First-principles data

Within r2SCAN meta-GGA, a random alloy of Cu2Zn0.5Fe0.5SiS4 in Pmn21 is found to have a volume of 17.9 Å3/atom.